{"formula": "Th3Hg2C", "sg": "Pmmn", "xc": "GGA-PBEsol", "crystal density [g/cc]": 12.72, "decomposition energy (negative if stable) [meV/atom]": -13, "Fermi-level density of states [per eV per atom]": 0.65}
{"formula": "GaVO4", "sg": "I-4", "case": "at 4 GPa", "xc": "r²SCAN", "remark": "doubtful: it relaxed to a cell whose proportions differ from the given one's by over 8%", "lowest optical-branch frequency at the BZ center (negative for an imaginary mode) [1/cm]": 149.6}
{"formula": "H2TeCl6", "sg": "C2/c", "xc": "r2SCAN+rVV10", "1s orbital population per H atom (occupied states)": 0.4, "occupied H 1s band center relative to the valence band maximum [eV]": -5.18, "5s orbital population per Te atom (occupied states)": 1.9, "occupied Te 5s band center relative to the valence band maximum [eV]": -10.66, "5p orbital population per Te atom (occupied states)": 2.6, "3p orbital population per Cl atom (occupied states)": 5.3}
{"formula": "HfPtAl", "sg": "P6_3/mmc", "xc": "r²SCAN", "crystal density [g/cc]": 12.99, "average nearest-neighbor distance ⟨d_NN⟩ [Å]": 2.686, "unit-cell parameter a [Å]": 4.411, "cell parameter along the c axis [Å]": 6.078, "avg. NN distance at the Hf site (14 neighbors) [Å]": 2.976}
{"formula": "KNaGdTaO5", "sg": "P4/nmm", "xc": "r²SCAN", "EFG V_zz (K) [×10²¹ V/m²]": 2.17, "asymmetry parameter of the electric field gradient at K": 0.00, "K quadrupolar coupling constant C_Q (absolute value) [MHz]": 3.16, "highest nuclear quadrupole resonance frequency of potassium [MHz]": 1.58, "EFG V_zz (Na) [×10²¹ V/m²]": 0.74, "asymmetry parameter of the electric field gradient at Na": 0.00}
{"formula": "MnCr", "sg": "P4/mmm", "case": "3 + 3 superlattice", "xc": "MACE-MPA-0 (machine-learned potential)", "mean atomic volume [Å³/atom]": 11.8}
{"formula": "Sm2Mo2C3", "sg": "C2/m", "xc": "r²SCAN", "unscreened plasma frequency [eV]": 2.51, "root mean square (RMS) electron velocity on the Fermi surface [×10⁵ m/s]": 2.96, "electrical resistivity times electron MFP [×10⁻¹⁶ Ω m²]": 25.2, "minimum plasma frequency [eV]": 2.22, "plasma frequency along the direction where it is highest [eV]": 2.67, "ρλ product along the best axis [×10⁻¹⁶ Ω m²]": 22.6}
{"formula": "Ca2FeSn2", "sg": "C2/m", "xc": "r²SCAN", "second-order elastic constant C44 [GPa]": 31.9, "second-order elastic constant C55 [GPa]": 37.5, "second-order elastic constant C66 [GPa]": 31.9, "second-order elastic constant C15 [GPa]": 0.9, "second-order elastic constant C25 [GPa]": 4.4, "second-order elastic constant C35 [GPa]": -0.5}
{"formula": "CdHgS2", "sg": "I-42d", "case": "+1.5% biaxial strain in the (100) plane", "xc": "SevenNet-0+D3(BJ) (machine-learned potential)", "remark": "without LO-TO splitting", "ω_max(Γ) [1/cm]": 278}
{"formula": "Cs2GeTe3O12", "sg": "R-3m", "xc": "r²SCAN", "effective mass of holes in the a–b plane [m_0]": 3.9, "effective hole mass along the crystallographic c axis [m_0]": 2.1}
{"formula": "Li5TaO5", "sg": "C2/m", "case": "Ti on Ta's site", "xc": "r2SCAN with HSE06 band edges", "ZPL position for electron capture by a center of charge 0 [eV]": 4.27, "E_rel (e⁻ capture at q = 0) [eV]": 1.40, "mean phonon energy E_ph for capture of an electron by the 0 charge state [meV]": 68, "lower bound on the Huang–Rhys factor S for electron capture in charge state 0": 20.7, "classical barrier height E_b for radiationless electron capture at defect charge 0 [eV]": 1.47, "emission maximum assuming radiative electron capture by a center of charge 0 [eV]": 2.87}
{"formula": "SrZn3As3", "sg": "P6_3/m", "xc": "r2SCAN+rVV10", "distance between the nearest zinc and arsenic atoms [Å]": 2.43, "distance between the nearest strontium and arsenic atoms [Å]": 3.21}
{"formula": "Nb3Mn3Ge2Si", "sg": "P-62m", "xc": "r²SCAN", "bulk modulus B [GPa]": 159}
{"formula": "ZnGa4Al15", "sg": "P4/mmm", "xc": "r²SCAN", "unscreened plasma frequency [eV]": 10.61, "root mean square (RMS) electron velocity on the Fermi surface [×10⁵ m/s]": 13.8, "electrical resistivity times electron MFP [×10⁻¹⁶ Ω m²]": 6.40, "minimum plasma frequency [eV]": 10.18, "plasma frequency along the direction where it is highest [eV]": 10.82, "ρλ product along the best axis [×10⁻¹⁶ Ω m²]": 6.10}
{"formula": "KAgO", "sg": "I4/mmm", "case": "Ni on Ag's site, in the growth that favours it most", "xc": "r2SCAN with HSE06 band edges", "formation energy for E_F in the middle of the band gap [eV]": 1.14}
{"formula": "Cs3AuPb4", "sg": "Pmmn", "xc": "r²SCAN", "distance between the nearest gold and lead atoms [Å]": 2.92, "distance between the nearest cesium and gold atoms [Å]": 3.69}